DFT results

formula & space group & functional & bare intraband plasma frequency ħω_p [eV] & smallest principal Drude plasma energy ħω_p [eV] & lowest plasmon energy [eV] & localized surface plasmon resonance quality factor −ε_1/ε_2 at 633 nm & solar absorptance α_s (opaque) [%] & VLT (10 nm film) [%] \\
\hline
AgLa2Pd4Si3 & No. 115 & DFT-r2SCAN & 4.32 & 3.35 & 13.19 & 0.13 & 42 & 36 \\
AlGa12Y3 & No. 123 & DFT-r2SCAN & 5.41 & 4.20 & 14.13 & 0.85 & 22 & 11 \\